r2SCAN predicts that Pt3Ag2Au (P-3m1) has an intensity reflection coefficient at 450 nm of 55 %, an intensity reflection coefficient at 550 nm of 60 %, an intensity reflection coefficient at 633 nm of 64 % and an intensity reflection coefficient at 650 nm of 65 %.

r2SCAN+rVV10 gives Tl9YTe6 (I4/m, tetragonal) an average volume per atom of 32.4 Å^3/atom.

strained cells' levels (r2SCAN, without spin-orbit coupling) predicts that α-gallium oxide (R-3c, rhombohedral) (temperature: 300, bands: hse06, carriers: electrons, doping: 19) has a deformation potential Ξ of the conduction band of 10.2 eV.

r2SCAN gives V2Mo5Cr (Pbam) a magnitude of the Cr quadrupole coupling constant of 4.78 MHz and a Cr NQR frequency ν_NQR (highest line) of 2.40 MHz.

r2SCAN shifted to the HSE06 gap predicts that SrTiIrO6 (P312, trigonal) has a computed absorption threshold measured from the band-gap energy of 0.08 eV, a direct absorption onset at α = 10 μm⁻¹ of 2.29 eV, a linear absorption coefficient (direct transitions, 589 nm) of 0.00 per μm and a limiting efficiency of a 0.5-micrometre-thick solar cell based on the direct absorption spectrum of 18.2 %.

r2SCAN+rVV10 shifted to the HSE06 gap predicts that CaGe5Br12 (C2/m, monoclinic) has a direct absorption onset at α = 1 μm⁻¹ of 3.41 eV, a computed absorption threshold measured from the band-gap energy of 0.38 eV, a direct absorption onset at α = 10 μm⁻¹ of 3.82 eV, a linear absorption coefficient (direct transitions, 589 nm) of 0.00 per μm and a limiting efficiency of a 0.5-micrometre-thick solar cell based on the direct absorption spectrum of 2.2 %.

LDA predicts that PtSSe (R-3m) has a computed VBM–CBM gap of 0.00 eV.

r2SCAN+rVV10 gives C12H24Br8Fe3N24 (P-3, trigonal) a m*_DOS (electrons) of 17 m_e, an effective density of states at the conduction band edge at 300 K of 1.8e+21 cm^-3, a CB1–CB2 separation within the CBM spin channel of 0.00 eV, a hole density-of-states effective mass of 13 m_e, a Nv at 300 K of 1.2e+21 cm^-3 and a separation of the two highest valence bands in the VBM spin channel of 0.07 eV.

SevenNet-0 (machine-learned potential) gives Sr3VAsO8 (R3m, rhombohedral) an average volume per atom of 14.6 Å^3/atom.

r2SCAN predicts that Sc6Mg5Zn (Cmmm, orthorhombic) has a K0 of 55 GPa.

r2SCAN predicts that a neutral Sc interstitial in Sc2Rh5P2 (P4/mmm) (36-atom cell) has a maximum host-atom displacement of 1.080 Å.

r2SCAN gives Hf2RhPt5 (Pbam, orthorhombic) a color coordinate L* of 77, a CIE 1976 a* coordinate of 5, a yellowness (b*) of -4 and a C* value in CIELAB color space of 6.

GW (G0W0@r2SCAN) predicts that MgAl2Se4 (I-4) has a computed smallest valence-to-conduction band gap at the same k-point of 4.439 eV.

r2SCAN predicts that Fe2RhCu (P4/mmm, tetragonal) has a real part of the dielectric function at 633 nm of -10 and an ε2 at 633 nm of 26.

r2SCAN+rVV10 with HSE06 band edges predicts that a ferroelectric orthorhombic HfO2(100)/KBr(100) junction has a valence-band offset (film minus the substrate) of -0.836 eV and a conduction-band offset (film minus the substrate) of -0.312 eV.

r2SCAN+rVV10 predicts that Sr6Bi2PI3 (C2/m, monoclinic) has an average volume per atom of 38.3 Å^3/atom.